Simulation summary

1. ordered Ba0.5Sr0.5TiO3 (Amm2): SevenNet-0 (machine-learned potential) unit cell volume 258.5 Å³, number of atoms in the cell 20
2. Ta2NbSi6 (C222): DFT-r2SCAN unit-cell volume 260.4 Å³, number of atoms in the cell 18, volume per atom 14.46 Å³